Calculated properties

Nb2Li2Se3S (P3m1, No. 156) by PBEsol → cell volume 136.5 Å³, number of formula units Z 1
In4As2NP (Cm, No. 8) by PET-MAD-S 1.6 (machine-learned potential) → cell volume (Z = 2) 385.2 Å³
defect chalcopyrite Ga2HgSe4 by PBEsol → cell volume (14 atoms) 354.7 Å³
CuGeSiP3 (Cm, No. 8) by r2SCAN → cell volume (Z = 2) 221.6 Å³
AlAgLi2 (F-43m, No. 216) by rev-vdW-DF2 → cell volume (16 atoms) 250.5 Å³
ordered Ga0.75Al0.25N (Cm, No. 8) by PBE → cell volume (16 atoms) 183.6 Å³, volume per atom 11.48 Å³
CuGd2O4 (I4/mmm, No. 139) by PBE → cell volume 183.0 Å³, number of atoms in the cell 14
CuSO3 (P21/m) by MACE-MPA-0+D3(BJ) (machine-learned potential) → cell volume 243.5 Å³, number of formula units Z 4
V2SiGe (Pmmm, No. 47) by PBE → cell volume 55.33 Å³, number of formula units Z 1, volume per atom 13.83 Å³
Al2PAs (R3m) by PBEsol → cell volume (hexagonal axes) 259.9 Å³, number of atoms in the cell 12, volume per atom 21.66 Å³
K3CuC4N4 (R3c) by AM05 → cell volume (hexagonal axes, 72 atoms) 1412 Å³
Zr2HfGeO8 (P-4m2, No. 115) by SevenNet-l3i5 (machine-learned potential) → cell volume (12 atoms) 136.3 Å³
Ti3AuRh2 (P4/mmm) by PET-OMat-S (machine-learned potential) → cell volume 94.15 Å³, number of atoms in the cell 6
rock-salt NaF (Fm-3m, No. 225) by r2SCAN+D3(BJ)-ATM → cell volume (Z = 4) 95.58 Å³
PtCoFe2 (Pmmm, No. 47) by EAM (force field) → cell volume 47.75 Å³, number of atoms in the cell 4, volume per atom 11.94 Å³
Tl2KF8 (C2/m, No. 12) by r2SCAN → cell volume (Z = 2) 307.8 Å³
Zn3Co2Ti (Cmmm, No. 65) by PET-OMat-S (machine-learned potential) → cell volume (12 atoms) 158.2 Å³
ordered Bi2Te1.5S1.5 (R3m, No. 160) by r2SCAN+rVV10 → cell volume (hexagonal axes) 913.2 Å³, number of atoms in the cell 30
BeHgCu2O5 (P2, No. 3) by r2SCAN+rVV10 → cell volume 730.1 Å³, number of atoms in the cell 72
ordered NiGa0.5Al0.5 (P4/mmm, No. 123) by r2SCAN → cell volume 47.29 Å³, number of atoms in the cell 4
In5CoHf (P4/mmm, No. 123) by HSE06 → cell volume (Z = 1) 144.6 Å³
ordered In0.6Ga0.4P0.4As0.6 (R3m, No. 160) by r2SCAN → cell volume (hexagonal axes, 30 atoms) 752.6 Å³
ZnMg3Si4As8 (P1, No. 1) by MACE-MPA-0+D3(BJ) (machine-learned potential) → cell volume 367.8 Å³, number of formula units Z 1
Ag6SiSO8 (I41/amd, No. 141) by PBEsol → cell volume 846.4 Å³, number of formula units Z 4